Task: estimate the DFT-r2SCAN result for CsCl-type potassium hydride (under biaxial strain of +1.2% in the (001) plane).
Answer: theoretical min. direct gap 4.150 eV

Task: estimate the PBEsol+D3 result for trigonal Ga7AlSe5S3 [P3m1].
Answer: theoretical min. direct gap 1.231 eV

Task: estimate the DFT-HSE06 result for monoclinic ordered Sn0.5Ge0.5Se2 [C2] (-3% [100] uniaxial strain, lateral dimensions fixed).
Answer: theoretical min. direct gap 2.418 eV, strain energy 2.025 meV/atom and stress along the uniaxial loading direction (positive for tension) -0.717 GPa

Q: What does WC give for wurtzite beryllia (uniaxial [11-20] strain of +1%)?
A: The theoretical min. direct gap is 7.427 eV.
In the lab, unstrained BeO (P63mc) shows a band gap of 10.5 eV.